Calculated properties

Q: What does r2SCAN+rVV10 give for K2TlAs5S9 (space group P1, triclinic)?
A: The D_calc is 3.49 g cm⁻³, the energy above the convex hull of competing phases is 40 meV atom⁻¹ and the cohesive energy of the solid is 3.23 eV/atom.

Q: What does PET-OMAD-S (machine-learned potential) give for ZnSiN2 (space group P3m1, trigonal) (-1% (10-10) biaxial strain)?
A: The average volume per atom is 10.3 Å³/atom.